First-principles data

KTlNbCl6 (P-31c) was studied in r2SCAN+rVV10, where its site moments (Nb) equals 0.64 μB.
Ti$_{3}$MgLa$_{4}$O$_{12}$ (P$\bar{1}$, triclinic) was studied in r2SCAN+U, where its gap slope with pressure equals -17.3 meV/GPa, its calculated gap slope with log volume equals 2.74 eV, its calculated least direct gap slope with log volume equals 2.48 eV, its log moment slope with log volume equals 0.13 and its hydrostatic bulk modulus equals 159 GPa.
The complex formed by C at the Al position and Ge at the Al position in alpha-alumina (R$\bar{3}$c, rhombohedral) was studied in HSE06 (remark: C_Al–Ge_Al(-4) can rearrange into a lower defect; C_Al–Ge_Al(-4) has rearranged away from the named sites; the host may rearrange around C_Al–Ge_Al(-4); C_Al–Ge_Al(-4) may not be converged), where its metastable transition level above valence band (-4/-5) equals 7.85 eV and its metastable transition level below conduction band (-4/-5) equals 0.25 eV.
A neutral vacancy on the Co sublattice in CoCNO$_{2}$H$_{5}$Cl$_{2}$ (C2/c, monoclinic) (supercell of 48 atoms) was studied in LDA+U, where its net spin moment of the cell equals 11 μB and its largest spin moment on one atom equals 2.913 μB.
Within r²SCAN, CoTi$_{2}$ (I4/mmm, tetragonal) is found to have an elastic constant (C11) of 264 GPa, an elastic constant (C12) of 64.7 GPa, an elastic constant (C13) of 93.1 GPa, an elastic constant (C33) of 217 GPa, an elastic constant (C44) of 84.7 GPa and an elastic constant (C66) of 64.6 GPa.
Within vdW-DF3-opt2, an Au$_{5}$Ta(10$\bar{1}$0) slab (P$\bar{6}$2m, hexagonal) (17.1 Å thick) is found to have a density of states within about 0.2 eV of the Fermi level of 0.528 states/eV per atom.
PdY$_{5}$S$_{4}$ (C2/m, monoclinic) was studied in r²SCAN, where its elastic constant (C46) equals -15.1 GPa.
SnAu$_{14}$Pt (Amm2, orthorhombic) was studied in r²SCAN, where its electrons per atom (filled shells, Pt 5d) equals 9.2, its band centre from the Fermi level (filled shells, Pt 5d) equals -2.82 eV, its electrons per atom (filled shells, Au 5d) equals 9.8, its band centre from the Fermi level (filled shells, Au 5d) equals -4.38 eV, its electrons per atom (filled shells, Sn 5s) equals 1.6 and its band centre from the Fermi level (filled shells, Sn 5s) equals -7.79 eV.